Simulation summary

Ba2Y2Mn4O11 (Cmmm, orthorhombic) was studied in r²SCAN+U, where its unit cell volume (38 atoms) equals 467.8 Å³.